DFT results

Compound, Space group, Functional, Remark, Result
TiNbGeC, "P6_3mc, hexagonal", SG4, -, unit cell volume 107.7 Å³; number of formula units Z 2; volume per atom 13.46 Å³
LiCrSSe, "R3m, rhombohedral", PET-OMat-S (machine-learned potential), -, "unit cell volume (hexagonal axes, Z = 3) 206.8 Å³"
TaRuCoNi, "F-43m, cubic", DFT (PBEsol), -, unit cell volume 209.9 Å³; number of formula units Z 4
BaZnAl2, R3m, r2SCAN meta-GGA, -, unit cell volume (hexagonal axes) 312.8 Å³; number of atoms in the cell 12
Zr3CuAu5Al3, Imm2, HSEsol+SOC, -, unit cell volume (24 atoms) 407.9 Å³
Mg5ZnTe6, "P-31m, trigonal", r²SCAN+rVV10, -, unit cell volume (12 atoms) 307.0 Å³; volume per atom 25.58 Å³
Ga3AlAs4, Pm, PET-OMat-S (machine-learned potential), -, unit cell volume 189.9 Å³; number of formula units Z 1
1T-TiTe2, -, PBE+D3(BJ), -, unit cell volume (Z = 1) 75.58 Å³
BaAgSeF, "P4/nmm, tetragonal", HSE06 hybrid DFT, -, unit cell volume (Z = 2) 181.0 Å³
SiS2-type BeI2, -, r²SCAN+D3(BJ), -, unit cell volume 413.6 Å³; number of atoms in the cell 12
MgZnS2, "P-4m2, tetragonal", HSE06 hybrid DFT, -, unit cell volume 340.8 Å³; number of atoms in the cell 16
ScNiGe, "Pnma, orthorhombic", DFT (PBEsol), -, unit cell volume (Z = 4) 180.9 Å³
cubic K2TeCl6, Fm-3m, PET-OMat-S (machine-learned potential), -, unit cell volume (Z = 4) 1119 Å³
MoSTe, "R3m, rhombohedral", DFT-LDA, -, unit cell volume (hexagonal axes) 182.9 Å³; number of formula units Z 3
HfW2CN2, "P3m1, trigonal", DFT (PBEsol), -, unit cell volume (6 atoms) 63.63 Å³
Zn2Sn2SbP3, "C2, monoclinic", HSE06 hybrid DFT, -, unit cell volume (16 atoms) 396.3 Å³
CaAgGe, "P6_3/mmc, hexagonal", GAM, doubtful: it relaxed to a cell whose proportions differ from the given one's by over 8%, unit cell volume (Z = 2) 140.6 Å³; volume per atom 23.43 Å³
SnPb3Te4, "Pm-3m, cubic", DFT (PBE), -, unit cell volume (8 atoms) 278.0 Å³
Hf3Sn, P63/mmc, DFT (PBEsol), -, unit cell volume (Z = 2) 167.4 Å³; volume per atom 20.93 Å³
MnFeGeO4, "Pnma, orthorhombic", r²SCAN+U+rVV10, -, unit cell volume (28 atoms) 328.7 Å³; volume per atom 11.74 Å³
InAl3As4, Amm2, HSE06 hybrid DFT, -, unit cell volume 386.2 Å³; number of formula units Z 2
WOCl4, "I4, tetragonal", r²SCAN+D4, -, unit cell volume 285.7 Å³; number of formula units Z 2
SmAg3(PO4)3, "Fm-3c, cubic", r2SCAN meta-GGA, -, unit cell volume 2096 Å³; number of atoms in the cell 152
InSnCl3, "Cmcm, orthorhombic", r²SCAN+rVV10, -, unit cell volume (Z = 4) 577.0 Å³
Cs2ZnSi, "Cmcm, orthorhombic", MS-B86bl, -, unit cell volume 652.9 Å³; number of atoms in the cell 16
SiSSe, "C2/m, monoclinic", HSE06+D3, -, unit cell volume 337.7 Å³; number of formula units Z 4; volume per atom 28.14 Å³
BaMg12, "I4/mmm, tetragonal", r²SCAN+rVV10, -, unit cell volume (Z = 2) 659.4 Å³
Rh2Sb, "Pnma, orthorhombic", r2SCAN meta-GGA, -, unit cell volume (Z = 4) 192.8 Å³
Zn3SSeTe, "Imm2, orthorhombic", DFT-LDA, -, unit cell volume (12 atoms) 274.0 Å³; volume per atom 22.83 Å³
Au2In3Al, Cmmm, AM05, -, unit cell volume 527.4 Å³; number of formula units Z 4
rutile ZnF2, "P4_2/mnm, tetragonal", revPBE, -, unit cell volume (Z = 2) 75.75 Å³; volume per atom 12.62 Å³
MgSn2Se3, "Immm, orthorhombic", SOGGA, -, unit cell volume 291.6 Å³; number of formula units Z 2